{"formula": "SnBaGe(0001) slab", "sg": "P-3m1, No. 164", "xc": "r2SCAN", "surface energy γ [J/m^2]": 0.72}
{"formula": "CuPS(010) slab", "sg": "Pnma, No. 62", "xc": "r2SCAN", "surface energy γ [J/m^2]": 0.56}
{"formula": "Y2SrO4(100) slab", "sg": "Fd-3m, No. 227", "xc": "r²SCAN+rVV10", "surface energy γ [J/m^2]": 1.31}
{"formula": "SnInCu2Pd2(100) slab", "sg": "I4mm, No. 107", "case": "7.5 Å slab", "xc": "BEEF-vdW", "remark": "doubtful: it includes the strain energy of another functional's geometry", "surface energy γ [J/m^2]": 0.93}
{"formula": "B-phase VO2(001) slab", "case": "terminated by O over V", "xc": "r2SCAN", "surface energy γ [J/m^2]": 0.64}
{"formula": "Al5PtIr4(001) slab", "sg": "P4/mmm, No. 123", "case": "terminated by a half layer of Pt over Al", "xc": "r2SCAN", "surface energy γ [J/m^2]": 1.77}
{"formula": "HfO2(50-1) slab", "sg": "C2/m, No. 12", "xc": "r2SCAN", "surface energy γ [J/m^2]": 1.25}
{"formula": "Pd2Ni6Co3H5(10-13) slab", "sg": "P-3m1, No. 164", "xc": "r2SCAN", "surface energy γ [J/m^2]": 1.57}